First-principles data

Task: estimate the DFT (LDA) result for L10 NiCo (P4/mmm, tetragonal).
Answer: cell volume 20.04 Å³ and number of atoms in the cell 2

Task: estimate the DFT (r2SCAN) result for RuMo (P6̄m2, hexagonal).
Answer: unit cell volume 29.05 Å³ and number of atoms in the cell 2

Task: estimate the rigid-ion Morse (force field) result for Ca₅SrO₆ (C2/m, monoclinic).
Answer: volume of the conventional unit cell 339.4 Å³, number of formula units Z 2 and volume per atom 14.14 Å³

Task: estimate the PET-OMat-S (machine-learned potential) result for Zr₂SrBaO₆ (P4/mmm, tetragonal).
Answer: volume of the conventional unit cell 148.6 Å³, number of atoms in the cell 10 and volume per atom 14.86 Å³

Q: What does r2SCAN+SOC give for PtTa (Pmma, orthorhombic)?
A: The cell volume V (4 atoms) is 64.62 Å³.

Q: What does r2SCAN+U+rVV10 give for TiMgSCl₃ (Pc, monoclinic)?
A: The volume of the unit cell (Z = 2) is 261.6 Å³ and the volume per atom is 21.80 Å³.

Q: What does DFT (r2SCAN) give for VCo₂Si (P4/mmm, tetragonal)?
A: The unit cell volume is 43.32 Å³ and the number of formula units Z is 1.

Task: estimate the DFT (PBEsol) result for Pd5Cd (Cmmm).
Answer: unit cell volume 181.6 Å³ and number of atoms in the cell 12